DFT results

Calculations on tetragonal Ni11Ge2Te4 (No. 99) with r2SCAN+rVV10 yield an average Bader volume of Ni of 11.3 Å³, an average Bader volume of Ge of 12.6 Å³ and an average Bader volume of Te of 26.6 Å³.
Calculations on monoclinic NiGeP3 (No. 9) with r2SCAN yield an electron occupation of the 3p subshell per phosphorus atom of 3.4 and a barycentre of the filled part of the P 3p band referenced to the Fermi energy of -5.30 eV.
Calculations on cubic Cu15Si4 (No. 220) with r2SCAN yield a bare Drude plasma energy of 4.22 eV, a plasmonic quality factor −ε1/ε2 at 633 nm of 0.29, a solar-weighted absorptance of an optically thick sample of 34 %, a VLT (10 nm film) of 27 % and an average interband ε₂ between 800 and 2500 nm of 52.
With r2SCAN+rVV10, we obtain for orthorhombic Al5Sb3Se3 (No. 25) an E_f of -0.54 eV per atom.